Computed values

tetragonal Sc5Ni2Ir (I4/mcm, #140) / r2SCAN / absorption cross section per particle volume (C_abs/V) for a small sphere immersed in water, 400 to 700 nm 15 μm²/μm³ / absorption cross section per particle volume (C_abs/V) for a small sphere immersed in water, 700 to 1350 nm 6.2 μm²/μm³
hexagonal RbAmO2 (P6_3/mmc, #194) / r2SCAN / absorption cross section per particle volume (C_abs/V) for a small sphere immersed in water, 400 to 700 nm 5.0 μm²/μm³ / absorption cross section per particle volume (C_abs/V) for a small sphere immersed in water, 700 to 1350 nm 3.3 μm²/μm³
Ag6Zn2Al3 (R-3m) / r2SCAN / absorption cross section per particle volume (C_abs/V) for a small sphere immersed in water, 400 to 700 nm 11 μm²/μm³ / absorption cross section per particle volume (C_abs/V) for a small sphere immersed in water, 700 to 1350 nm 2.1 μm²/μm³
hexagonal TiVB4 (P6/mmm, #191) / r2SCAN / absorption cross section per particle volume (C_abs/V) for a small sphere immersed in water, 400 to 700 nm 15 μm²/μm³ / absorption cross section per particle volume (C_abs/V) for a small sphere immersed in water, 700 to 1350 nm 5.6 μm²/μm³
rhombohedral BaRh12Si6 (R-3m, #166) / r2SCAN / absorption cross section per particle volume (C_abs/V) for a small sphere immersed in water, 400 to 700 nm 17 μm²/μm³ / absorption cross section per particle volume (C_abs/V) for a small sphere immersed in water, 700 to 1350 nm 6.4 μm²/μm³
monoclinic Y4InAsTe2 (P2/m, #10) / r2SCAN+rVV10 / absorption cross section per particle volume (C_abs/V) for a small sphere immersed in water, 400 to 700 nm 15 μm²/μm³ / absorption cross section per particle volume (C_abs/V) for a small sphere immersed in water, 700 to 1350 nm 9.3 μm²/μm³
hexagonal La2NiBeI (P-6m2, #187) / r2SCAN+rVV10 / absorption cross section per particle volume (C_abs/V) for a small sphere immersed in water, 400 to 700 nm 22 μm²/μm³ / absorption cross section per particle volume (C_abs/V) for a small sphere immersed in water, 700 to 1350 nm 6.4 μm²/μm³
ThCr2Si2-type PrNi2As2 (I4/mmm, #139) / r2SCAN / absorption cross section per particle volume (C_abs/V) for a small sphere immersed in water, 400 to 700 nm 20 μm²/μm³ / absorption cross section per particle volume (C_abs/V) for a small sphere immersed in water, 700 to 1350 nm 5.7 μm²/μm³